In experiments on BaAl2Si2O8 (phase not stated), the formation enthalpy is -3.3661 eV/atom (298 K). At the DFT-HSE06 level, BaAl2Si2O8 (C2/c) shows a formation energy from the elements of -3.15 eV atom⁻¹.

According to G0W0@r2SCAN (with r2SCAN's spin-orbit coupling added), melilite-type Y2Be2SiO7 has a calculated smallest direct gap from G0W0 with spin-orbit coupling of 8.03 eV and a calculated Eg,dir − Eg (G0W0+SOC) of 0.02 eV.